Computed values

Compound, Symmetry, Functional, Result
ordered PtRuGe0.5Si1.5, Pm, DFT (PBE), cell volume 118.1 Å³; number of atoms in the cell 8
KTlIn2Cl4, P2/m, DFT (PBEsol), cell volume 248.7 Å³; number of formula units Z 1; volume per atom 31.08 Å³
ordered Hg0.25Cd0.75S0.5Se0.5, R3m, r²SCAN+rVV10, cell volume (hexagonal axes) 515.6 Å³; number of atoms in the cell 24; volume per atom 21.48 Å³
Hf1 S4 Zr1, Pc, MACE-MPA-0 (machine-learned potential), cell volume 242.7 Å³; number of formula units Z 2
As1 C2 Nb4 Zn1, P-6m2, BEEF-vdW, cell volume 117.0 Å³; number of formula units Z 1
Cd2 P4 Pb1 Sn1, I-4, MS1, cell volume 424.5 Å³; number of atoms in the cell 16; volume per atom 26.53 Å³
Al5 Mo1 Nb1 Rh1, Pmm2, r2SCAN meta-GGA, cell volume 121.2 Å³; number of atoms in the cell 8
Ag1 Li1 O4 S1, I-4, DFT (PBEsol), cell volume 193.7 Å³; number of formula units Z 2